Simulation summary

strontium vanadium oxide (SrV10O15) (Cmce); r2SCAN+U; mean vibrational wavenumber of the Sr sublattice 62 cm⁻¹; mean vibrational wavenumber of the V sublattice 290 cm⁻¹; mean vibrational wavenumber of the O sublattice 451 cm⁻¹